Calculations on KTl2TmF6 in P21/c with HSE06 (remark: 4f levels left out) yield a calculated minimum direct band gap of 5.78 eV, a calculated E_g^SOC of 5.56 eV and a calculated direct band gap with SOC of 5.59 eV. Calculations on YAg3Se3 in P-31m with HSE06 yield a calculated minimum direct band gap of 1.54 eV, a calculated E_g^SOC of 1.41 eV and a calculated direct band gap with SOC of 1.41 eV. With HSE06, we obtain for Ba2GeBr6 in P2_1/c a calculated minimum direct band gap of 3.93 eV and a calculated E_g^SOC of 3.81 eV. Calculations on inverse weberite MnGaF5·2H2O with HSE06 yield a calculated minimum direct band gap of 5.02 eV. With HSE06, we obtain for Ni2In-type BaH2 a calculated minimum direct band gap of 3.73 eV and a calculated E_g^SOC of 2.66 eV. Calculations on CsAg2GaF6 in R-3 with HSE06 yield a calculated minimum direct band gap of 4.30 eV, a calculated E_g^SOC of 4.19 eV and a calculated direct band gap with SOC of 4.19 eV. Calculations on orthorhombic Sr2Si in Pnma with GW (G0W0@r²SCAN) yield a calculated minimum direct band gap of 0.93 eV, a Z(VBM) of 0.71, a quasiparticle renormalization factor Z at the CBM of 0.74, a calculated E_g^SOC of 0.94 eV and a calculated direct band gap with SOC of 0.94 eV.